{"formula": "VMo₆", "sg": "R3̄m, No. 166", "xc": "r²SCAN", "energy above the convex hull [meV/atom]": 2, "E_coh [eV atom⁻¹]": 5.56, "electronic density of states at the Fermi level N(E_F) [per eV per atom]": 0.50, "γ_band [mJ/(mol K²)]": 8.19, "D_calc [g cm⁻³]": 9.72}
{"formula": "Zr₅Fe₄Ru", "sg": "P4/mmm, No. 123", "xc": "r²SCAN", "energy above the convex hull [meV/atom]": 94, "E_coh [eV atom⁻¹]": 5.51, "electronic density of states at the Fermi level N(E_F) [per eV per atom]": 0.35, "γ_band [mJ/(mol K²)]": 8.2, "D_calc [g cm⁻³]": 7.90}